crystal  symmetry  theory  energy of mixing from Mg2Ge and Ba2Ge in the Fm-3m structure [meV/atom]
BaMgGe  F-43m  PET-OMAD-S (machine-learned potential)  4.756